Calculated properties

When IrPaLi₂O₆ (R-3) is calculated with DFT (r2SCAN), the effective hole mass parallel to the ab plane is 3.0 m_0 and the hole effective mass along c is 4.2 m_0.
We ran revTPSS on AuGa (Pnma) and found that its bulk modulus is 112 GPa.
When Ca₅Te₄Se (Immm) (for T = 300 K) is calculated with r²SCAN+rVV10, the a-axis κph within one 100 nm crystallite is 3.9 W/m-K, the b-axis lattice thermal conductivity of a single 100 nm grain is 4.7 W/m-K and the intragrain lattice thermal conductivity along c for a grain size of 100 nm is 2.7 W/m-K.
When Ta₄Ag₂O₁₁ (R-3c) is calculated with DFT (r2SCAN), the B/G is 4.05, the vl is 5.25 km/s, the transverse sound velocity is 2.27 km/s, the Debye-averaged speed of sound is 2.56 km/s, the Debye temperature θD is 332 K and the κL,min is 1.0 W/m-K.
We ran DFT (r2SCAN) on the (100) surface of MgCu2-type Fe₂Y (terminated by half a layer of Fe over Y) and found that its surface energy is 1.48 J/m^2.
We ran r²SCAN+rVV10 on Ca₂AsI (R-3m) and found that its formation energy is -1.65 eV/atom.
When TiInAgCu₂Se₄ (P-42m) is calculated with hybrid DFT (HSE06), the V/N is 26.0 Å³/atom.
When TcLiF₅ (C2/c) is calculated with hybrid DFT (HSE06), the calculated band gap Eg is 3.63 eV.
We ran r²SCAN+rVV10 on PdTaSe₅ (Cmcm) and found that its DOS at EF with SOC is 0.21 per eV per atom.
When RhAuS₂ (R-3m) is calculated with M06-SX, the calculated band gap Eg is 2.02 eV.
We ran DFT (r2SCAN) on InZn₂Pd₄Zr (P4/mmm) and found that its occupation n_5s per In atom is 1.2, its occupied In 5s band center relative to the Fermi level is -6.79 eV, its occupation n_5p per In atom is 2.6 and its occupied In 5p band center relative to the Fermi level is -3.70 eV.
We ran PBEsol+DMFT on Fe₃LiC (Pm-3m) and found that its largest lasting magnetic moment of any d shell in the paramagnetic regime is 1.220 μB, its largest instantaneous d-shell magnetic moment is 2.064 μB and its quasi-particle mass in units of the bare band mass is 3.231.